First-principles data

At the r2SCAN level, MnOsB2 (P-6m2) shows a bulk modulus of 220 GPa.
At the r2SCAN+U level, Rb2CrF6 (Fm-3m) shows a bulk modulus of 21 GPa.
According to r2SCAN, La3ThSi8 (P-4m2) has a bulk modulus of 88 GPa.
According to PET-OMat-S (machine-learned potential), Zr2Rh2In (P4/mbm) has a bulk modulus of 140 GPa.
According to r2SCAN, RhAuSn4 (P4/mmm) has a bulk modulus of 92 GPa.
At the GFN1-xTB (tight binding) level, ordered Ga0.2Al0.8P (I-4) shows a bulk modulus of 65 GPa.
According to r2SCAN, Ti2W3B6 (I41md) has a bulk modulus of 313 GPa.
At the r2SCAN level, Ga5Al7 (C2/m) shows a bulk modulus of 76 GPa.